crystal & space group & system & functional & remark & result \\
\hline
Ni2AlO2(BO3) & Pbam & (101) surface & r²SCAN+U & - & surface energy per unit area 1.49 J m-2 \\
CrB-type NiB(010)/cubic K2Pt(110) stack & - & - & r²SCAN+rVV10 & this method failed a lab check: work of separation & work of separation W_sep 1.50 J m-2 \\
La3Tl5 & Cmcm & - & r²SCAN & - & real relative permittivity (n² − k²) at 633 nm -2.9; imaginary permittivity ε″ at 633 nm 19 \\
Ba4ZrRu3O12 & R-3m & - & r²SCAN & the magnetic order is undecided & magnetic moment per atom 0.00 μ_B/atom \\